Calculated properties

At the DFT (r2SCAN) level, Mg2Pd8Te (#71) shows a shortest Pd–Te distance of 2.54 Å, a shortest Mg–Pd distance of 2.70 Å and a Pd–Pd nearest-neighbor distance of 2.72 Å.
According to DFT (r2SCAN), CsSmO2 (P63/mmc) (at 300 K) has a κL,a of 7.0 W/mK, a lattice contribution to the b-axis thermal conductivity of 7.0 W/mK and a LTC along the c-axis of 4.1 W/mK.
At the hybrid DFT (HSE06) level, Fe on Mg's site in MgZnSe2 (P-4m2) shows a (+1/0) defect level above the top of the valence band of 0.62 eV and a (+1/0) defect level below the bottom of the conduction band of 2.32 eV.
According to DD-r²SCANH, CsCu2F3 (Immm) has a calculated electronic band gap of 3.3 eV.